Computed values

According to EAM (force field), A15 Ti3Pd has a volume of the unit cell of 140.5 Å³ and a number of formula units Z of 2.